Computed values

formula  symmetry  functional  result
ScK₂Cl₅  Pnma, orthorhombic  r2SCAN+rVV10  field gradient Vzz (Sc) -1.18 ×10²¹ V/m²; field gradient's asymmetry (Sc) 0.56; quadrupole coupling size (Sc) 6.26 MHz; highest NQR line (Sc) 1.30 MHz
AuPt₂Zr  I4/mmm, tetragonal  DFT (r2SCAN)  field gradient Vzz (Zr) -2.98 ×10²¹ V/m²; field gradient's asymmetry (Zr) 0.00; quadrupole coupling size (Zr) 12.7 MHz; highest NQR line (Zr) 3.81 MHz
PtRhCoFe  I4̄m2, tetragonal  DFT (r2SCAN)  field gradient Vzz (Rh) 2.83 ×10²¹ V/m²; field gradient's asymmetry (Rh) 0.00
BiGaNi₂Ti₂  I4̄2d, tetragonal  DFT (r2SCAN)  field gradient Vzz (Ti) 1.80 ×10²¹ V/m²; field gradient's asymmetry (Ti) 0.86; quadrupole coupling size (Ti) 10.8 MHz; highest NQR line (Ti) 2.13 MHz; field gradient Vzz (Ni) 4.25 ×10²¹ V/m²; field gradient's asymmetry (Ni) 0.96